| compound | symmetry | method | result |
|---|---|---|---|
| NiCu$_4$ | I4/m | optPBE-vdW | conventional cell volume (10 atoms) 118.6 Å³ |
| AlCoF6 | R-3 | PBEsol | conventional cell volume (hexagonal axes) 274.1 Å³; number of atoms in the cell 24 |
| K$_2$CdBr$_2$Cl$_2$ | C2/m | HSE06 | conventional cell volume (Z = 2) 439.5 Å³ |
| MgCu4Sn-type GdMgNi$_4$ | - | r²SCAN | conventional cell volume (24 atoms) 337.9 Å³ |
| ilmenite CdSnO$_3$ | - | PET-OMat-S (machine-learned potential) | conventional cell volume (hexagonal axes) 408.5 Å³; number of atoms in the cell 30 |
| Pb$_3$HgSn$_2$Te$_6$ | Amm2 | rev-vdW-DF2 | conventional cell volume (Z = 2) 823.9 Å³ |
| ScInZr4N6 | C2/m | PET-OMat-S (machine-learned potential) | conventional cell volume 292.7 Å³; number of atoms in the cell 24; volume per atom 12.20 Å³ |
| Pb2BiSbSe5 | Cm | HISS | conventional cell volume (Z = 2) 558.2 Å³; volume per atom 31.01 Å³ |
| NiSe$_2$ | P6$_3$mc | rVV10 | conventional cell volume 117.2 Å³; number of formula units Z 2 |
| ZrNiSi | P6$_3$mc | r²SCAN | conventional cell volume (Z = 2) 91.29 Å³ |
| TaMoW2Co8 | P3m1 | BEEF-vdW | conventional cell volume 146.7 Å³; number of atoms in the cell 12 |
| MgCd3Se4 | Pmm2 | r²SCAN | conventional cell volume 225.4 Å³; number of formula units Z 1; volume per atom 28.17 Å³ |
| In$_2$Ga$_2$AsN$_3$ | Pm | PET-MAD-S 1.6 (machine-learned potential) | conventional cell volume 126.5 Å³; number of formula units Z 1 |
| HfZrNi2Au2Al2 | P3m1 | LDA | conventional cell volume 125.5 Å³; number of formula units Z 1; volume per atom 15.69 Å³ |
| Li$_2$ClBr | Amm2 | PBE | conventional cell volume (8 atoms) 166.0 Å³ |
| Mo2CrB2 | P4/mbm | r²SCAN | conventional cell volume (Z = 2) 105.8 Å³ |
| ZrPtNiGa | P-6m2 | PET-OMat-S (machine-learned potential) | conventional cell volume (Z = 2) 129.9 Å³ |
| TiCrI$_6$ | R3 | rVV10 | conventional cell volume (hexagonal axes) 837.2 Å³; number of formula units Z 3; volume per atom 34.88 Å³ |
| cubic Na$_3$PSe$_4$ | I-43m | r²SCAN | conventional cell volume (Z = 2) 390.4 Å³ |
| BaFe2O4 | F-43m | r2SCAN+U | conventional cell volume 590.0 Å³; number of atoms in the cell 28; volume per atom 21.07 Å³ |
| Lu$_2$Hf$_3$O$_9$ | Cm | r²SCAN | conventional cell volume 340.5 Å³; number of formula units Z 2; volume per atom 12.16 Å³ |
| CdHgZn$_6$Te$_8$ | Cm | PBEsol | conventional cell volume 943.7 Å³; number of formula units Z 2 |
| TiTc | Pm-3m | PBEsol | conventional cell volume 28.83 Å³; number of formula units Z 1 |
| CaTlSBr | R3m | rev-vdW-DF2 | conventional cell volume (hexagonal axes, 12 atoms) 350.4 Å³ |